We ran r²SCAN+U+rVV10 on CsZnFe₂Cl₈ (C2/m, monoclinic) and found that its Fe–Cl nearest-neighbor distance is 2.22 angstrom, its Zn–Cl nearest-neighbor distance is 2.41 angstrom and its Cs–Cl nearest-neighbor distance is 3.47 angstrom.
When La6GeSi2 (Immm) is calculated with DFT-r2SCAN, the nearest-neighbour Si–Si distance is 2.38 angstrom, the La–Si nearest-neighbor distance is 3.08 angstrom and the La–Ge nearest-neighbor distance is 3.20 angstrom.
When Mg₅RhAu₂In₂ (P4/mbm, tetragonal) is calculated with DFT-r2SCAN, the Mg–Rh nearest-neighbor distance is 2.67 angstrom, the Mg–Au nearest-neighbor distance is 2.71 angstrom and the Au–In nearest-neighbor distance is 2.91 angstrom.
When BaAgF4 (I4/mcm) is calculated with DFT-r2SCAN, the Ag–F nearest-neighbor distance is 2.09 angstrom and the Ba–F nearest-neighbor distance is 2.66 angstrom.